formula; symmetry; case; theory; remark; result; lab value
Pd₂TiO₆; No. 162; constrained to the ZrPd₂O₆ lattice; HSE06 hybrid DFT; -; "elastic stiffness c33 211.2 GPa; elastic stiffness c44 99.76 GPa; isotropic Poisson ratio (VRH) 0.245; longitudinal wave speed c_L in a polycrystal 6.997 km s⁻¹; polycrystalline shear wave velocity 4.064 km s⁻¹; Θ_D (elastic) 600.8 K"; -
In₃BiS₄; No. 9; -; r2SCAN + spin-orbit coupling; The undoped crystal's own electrons and holes change the coefficient by 10 μV/K or more up to 10¹⁸ per cm³ at 600 K and up to 10¹⁹ at 900 K, and the second set's often at heavier doping and lower temperature too. Those values, of which some even have their sign reversed, hang on the gap, and on giving electrons and holes the same relaxation time. r2SCAN usually makes a gap too narrow. HSE06 gives these bands a gap of 1.05 eV; "Seebeck coefficient α (undoped, direction of maximum σ, T = 600 K) -579 μV K⁻¹; Seebeck coefficient α (undoped, direction of maximum σ, T = 900 K) -420 μV K⁻¹; S (undoped, second-best conducting axis, 600 K) -495 μV K⁻¹; S (undoped, second-best conducting axis, 900 K) -380 μV K⁻¹; undoped Seebeck coefficient along the third-best conducting direction at 600 K -562 μV K⁻¹; undoped Seebeck coefficient along the third-best conducting direction at 900 K -413 μV K⁻¹"; -
SnMgCu₂Se₄; No. 31; -; r2SCAN meta-GGA; -; occupied Se 4p band centre relative to the VBM -3.58 eV; -
CuLaBaTe₃; No. 11; -; r2SCAN+rVV10; -; "energy above the ground-state hull 32 meV/atom; cohesive energy 4.51 eV atom⁻¹; mass density 5.76 g/cm^3; E_form (SOC) -1.489 eV atom⁻¹"; -
RhMg₄; No. 87; -; r2SCAN meta-GGA; -; "color coordinate L* 81; CIELAB red-green coordinate a* 0.00; colour coordinate b* -8; chroma (C*_ab) 8"; -
AlCuNi₂; No. 119; (100) slab, 5.3 Å thick film; EAM (force field); -; surface energy per unit area 1.51 J m⁻²; -
Zn₃Cu₆As₄S₁₂; No. 146; -; r2SCAN meta-GGA; -; "3d orbital population per Cu atom (occupied states) 9.7; occupied Cu 3d band centre relative to the VBM -2.18 eV; 3d orbital population per Zn atom (occupied states) 10; occupied Zn 3d band centre relative to the VBM -7.64 eV; 4s orbital population per As atom (occupied states) 1.8; occupied As 4s band centre relative to the VBM -11.38 eV"; -
NiErB₄; No. 139; -; r2SCAN meta-GGA; -; "volume-normalized absorption cross section of a small nanosphere in water (400–700 nm) 18 μm²/μm³; volume-normalized absorption cross section of a small nanosphere in water (700–1350 nm) 6.2 μm²/μm³"; -
Co₄ZrSc₅; No. 123; -; Meep, on r2SCAN; -; "dense-line contrast of the mask 93.2 %; two-pitch best-focus delta of the mask 13.8 nm"; -
Sn₂Cu₂CaTe₄; No. 119; -; HSE06 hybrid DFT; -; calculated E_g (direct) 0.28 eV; -
BaRhB₂O₆; No. 148; -; r2SCAN meta-GGA; -; "2p orbital population per O atom (occupied states) 5.0; occupied O 2p band centre relative to the VBM -3.81 eV"; -
HfPdF₆; No. 148; (0001) slab, terminated by half a plane of Pd, with 3 F beneath; r2SCAN meta-GGA; -; surface energy per unit area 0.52 J m⁻²; -
Ir₄Zr₃Mg; No. 166; 193Ir Mössbauer spectrum; r2SCAN meta-GGA; -; ⟨δ⟩ relative to Ir metal 1.20 mm/s; -
NaBS₂O₈; No. 13; electrons; r2SCAN + spin-orbit coupling; -; "Seebeck coefficient S at T = 900 K and doping concentration 1e+18 cm⁻³ -569 μV K⁻¹; Seebeck coefficient S at T = 900 K and doping concentration 1e+19 cm⁻³ -372 μV K⁻¹; Seebeck coefficient S at T = 900 K and doping concentration 1e+20 cm⁻³ -185 μV K⁻¹"; -
CTe14; R-3m; -; r2SCAN-L; -; harmonic average of the effective mass of holes over crystal directions 1.144 m0; -
wurtzite GaN; P63mc; Al on Ga's site next to a vacancy of N; HSE06 hybrid DFT; -; "E_b for Al_Ga[0] + V_N[3+] ⇌ (Al_Ga-V_N)[3+] (positive means attraction) -0.15 eV; E_b for Al_Ga[0] + V_N[+] ⇌ (Al_Ga-V_N)[+] (positive means attraction) -0.34 eV; E_b for Al_Ga[0] + V_N[0] ⇌ (Al_Ga-V_N)[0] (positive means attraction) -0.43 eV"; -
La3Zn3Ga2; Cmcm; -; r2SCAN meta-GGA; -; density of states at the Fermi energy 0.60 per eV per atom; -
PtCaAs; No. 109; -; r2SCAN meta-GGA; -; "C11 126 GPa; C12 56.2 GPa; C13 82.2 GPa; C33 198 GPa; C44 31.2 GPa; C66 33.6 GPa"; -
AgKF₄; No. 140; -; r2SCAN meta-GGA; -; "mean Bader effective charge Q_B of K 0.91 e; mean Bader effective charge Q_B of Ag 1.53 e; mean Bader effective charge Q_B of F -0.61 e"; -
UAc₂O₆; No. 71; -; r2SCAN meta-GGA; -; electron effective mass m* 5.40 m0; -
cubic AlP; -; -; r2SCANh; -; calculated band gap E_g 2.40 eV; band gap 2.5 eV (0 K)
CuY₃O₆; No. 2; vanadium at the Cu position; r2SCAN with HSE06 band edges; further charges may be stable; "E_ZPL (hole capture, initial charge +1) 1.19 eV; reorganization energy for hole capture by the q = +1 defect 0.63 eV; classical barrier height E_b for nonradiative h⁺ capture at q = +1 0.12 eV; peak photon energy emitted if hole capture by the +1 charge state is radiative 0.55 eV"; -
CuAsTe3; Cmc21; -; r2SCAN+rVV10; -; heat of formation 0.02 eV atom⁻¹; -
NiFeCaSi₂; No. 119; (100) slab, 5.8 Å thick film; WC; -; magnetic moment 0.32 μB per atom; -